{"formula": "rhombohedral InGaZnO4", "sg": "No. 160", "case": "(10-10) in-plane biaxial strain of +0.5%", "xc": "PBEsol on HSE06 bands with spin–orbit coupling", "electron mobility at 300 K (mean over directions) [cm²/(V s)]": 330.5, "electron mobility at 300 K (in the strained plane, on average) [cm²/(V s)]": 322.0, "electron mobility at 300 K (normal to the strained plane) [cm²/(V s)]": 347.6, "measured": "InGaZnO4 (amorphous): electron mobility = 20.8 cm²/(V s) (7.7e+19 carriers per cm³, 298 K, Hall mobility, n-type, nominal target composition, film Zn content differs, van der Pauw)"}